Calculations on triclinic Co<sub>2</sub>F<sub>5</sub> in P-1 with r²SCAN+U shifted to the HSE06 gap yield a computed onset energy in excess of the band gap E<sub>g</sub> of 1.11 eV, a direct optical absorption onset E<sub>onset</sub> at 10 μm⁻¹ of 3.26 eV, an absorption coefficient at 589 nm from direct transitions of 0.00 per μm and an ideal solar cell efficiency η (thickness L = 0.5 μm, direct absorption) of 2.5 %.

Calculations on K2PtTeS in Imm2 with r²SCAN+rVV10 shifted to the HSE06 gap yield a computed onset energy in excess of the band gap E<sub>g</sub> of 0.71 eV, a direct optical absorption onset E<sub>onset</sub> at 10 μm⁻¹ of 2.79 eV, an absorption coefficient at 589 nm from direct transitions of 0.00 per μm and an ideal solar cell efficiency η (thickness L = 0.5 μm, direct absorption) of 6.8 %.

Calculations on monoclinic Sr<sub>2</sub>CdRhO<sub>6</sub> in P2<sub>1</sub>/c with r²SCAN shifted to the HSE06 gap yield a computed onset energy in excess of the band gap E<sub>g</sub> of 0.04 eV, a direct optical absorption onset E<sub>onset</sub> at 10 μm⁻¹ of 1.71 eV, an absorption coefficient at 589 nm from direct transitions of 41 per μm and an ideal solar cell efficiency η (thickness L = 0.5 μm, direct absorption) of 29.5 %.

Calculations on trigonal PbRhTeO<sub>6</sub> in P-31c with r²SCAN shifted to the HSE06 gap yield a computed onset energy in excess of the band gap E<sub>g</sub> of 0.01 eV, a direct optical absorption onset E<sub>onset</sub> at 10 μm⁻¹ of 1.52 eV, an absorption coefficient at 589 nm from direct transitions of 12 per μm and an ideal solar cell efficiency η (thickness L = 0.5 μm, direct absorption) of 32.8 %.